TcTiPb2O6 [C2/m, no. 12]
functional: r²SCAN
total magnetic moment per atom: 0.00 μ_B/atom

ordered In1.5Ga0.5O3 [Ia-3, no. 206], nitrogen-on-oxygen substitution (N_O)
functional: r2SCAN with HSE06 band edges
no. of unpaired electrons for defect charge +3: 2
no. of unpaired electrons for defect charge +2: 1
no. of unpaired electrons for defect charge +1: 0.00
no. of unpaired electrons for defect charge 0: 1
no. of unpaired electrons for defect charge -1: 0.00

Ga2ZnRu4Fe [P4/mmm, no. 123]
functional: r²SCAN
bulk modulus: 226 GPa

KCeC2O6 [C2/c, no. 15]
functional: r2SCAN+U
opposite-spin valence band edge below the VBM: 2.12 eV
onset of opposite-spin states above the bottom of the conduction band: 0.75 eV

GaAuCa4 [C2/c, no. 15]
functional: r²SCAN
density of states at the Fermi level with spin-orbit coupling: 0.76 per eV per atom

Zn2Si2AsP3 [C2, no. 5], chromium-on-zinc substitution (Cr_Zn), growth conditions most conducive to defect formation
functional: r2SCAN with HSE06 band edges
ΔH_f (E_F = E_VBM + E_g/2): 1.04 eV

SbVO4 [I4_1/a, no. 88]
functional: LDA
m_h* (harmonic average over directions): 0.843 m₀

NiMgO2 [P4/mmm, no. 123]
functional: rigid-ion Morse (force field)
wavenumber of the lowest-lying optical phonon at the Brillouin zone centre (negative if imaginary): 211.8 cm-1

bismuth oxyfluoride [Pnma, no. 62], T/K = 300
functional: r2SCAN+rVV10
upper cut-off frequency enclosing 50% of the integrated spectral thermal conductivity κ(ω): 56 cm-1
upper cut-off frequency enclosing 90% of the integrated spectral thermal conductivity κ(ω): 335 cm-1

Fm-3m Ag(111) on R-3c InF3(0001)
functional: r2SCAN+rVV10 with HSE06 band edges
remark: this method failed a lab check: a barrier's change between two metals on one substrate
n-type Schottky barrier: 1.42 eV
p-type Schottky barrier: 5.02 eV

GaNaS2 [I-42d, no. 122], using the AgGaS2 cell parameters
functional: r2SCAN0+SOC
calculated direct band gap: 5.314 eV

trigonal Si3N4 (10-10) covered by cubic PbSe (111)
functional: r2SCAN+rVV10 with HSE06 band edges
valence band offset of PbSe with respect to Si3N4: 1.33 eV